Calculated properties

compound	space group	system	method	remark	result	experiment
AlYTeO$_{6}$	P$\bar{3}$1c, #163	tellurium antisite on the aluminum site, under the most favorable growth conditions for the defect	r2SCAN with HSE06 band edges	further charges may be stable	defect formation energy at mid-gap 2.59 eV	-
gadolinia	R$\bar{3}$c, #167	absolute temperature 300 K	r2SCAN meta-GGA	-	cubic anharmonic force as a percentage of the harmonic force at classical thermal displacements 15; percentage contribution of four-phonon processes to the scattering of heat-carrying phonons 4; wave-like tunneling share of κ$_{L}$ in percent 3	-
PdMoTa$_{2}$	P4/mmm, #123	-	r2SCAN meta-GGA	-	NN Ta–Mo separation 2.75 Å; NN Ta–Pd separation 2.82 Å	-
Cu2HgI4	P-42m	-	r2SCAN+rVV10	-	rigidity modulus 9.5 GPa; Young's modulus of elasticity 25.4 GPa; Poisson's ratio (μ) 0.34; mass density 6.11 g/cm³; bulk modulus (K) 26.2 GPa; A$_{U}$ 0.94	Cu2HgI4 (α (high-temperature, disordered sphalerite-like), F-43m): density 6.009 g/cm³
Cs$_{3}$GeTe$_{3}$	C2/c, #15	-	r2SCAN+rVV10	-	bulk modulus 13 GPa	-
PdS2O7	P21/c	at 300 K	r2SCAN meta-GGA	-	frequency at 90% cumulative lattice thermal conductivity 87 cm⁻¹	-
ZnAuPt$_{4}$	P4/mmm, #123	-	r2SCAN meta-GGA	-	unscreened Drude plasma energy 6.71 eV; minimum unscreened ħω_p over polarizations 5.27 eV; localized surface plasmon resonance quality factor −ε$_{1}$/ε$_{2}$ at 633 nm 0.61; solar absorptivity of the opaque material 29 %; visible light transmission (VLT) through a 10 nm film 23 %; hyperbolic bandwidth 0.00 eV	-
Al$_{2}$Pd$_{4}$TiSc	P4/mmm, #123	-	r2SCAN meta-GGA	-	DOS(E$_{F}$) 0.53 per eV per atom	-
Bi$_{5}$SnLa$_{8}$	I$\bar{4}$, #82	-	r2SCAN+rVV10	-	DOS(E$_{F}$) 0.66 per eV per atom	-
Th2CoB10	Pbam	-	r2SCAN meta-GGA	-	avg. Bader charge (Th) 2.05 e; avg. Bader charge (Co) -0.03 e; avg. Bader charge (B) -0.41 e	-
CaNaCl$_{3}$	R$\bar{3}$, #148	-	r2SCAN+rVV10	-	energy above hull (E$_{hull}$) 12 meV per atom; E$_{coh}$ 3.99 eV per atom; mass density 2.18 g/cm³	-
Ba$_{2}$F$_{5}$	Ibam, #72	(011) facet, F termination above Ba and, on the other side, Ba termination above F	r2SCAN meta-GGA	-	mean E$_{surf}$ 0.47 J m-2; mean direction-averaged surface stress (tensile positive) 0.4 N/m	-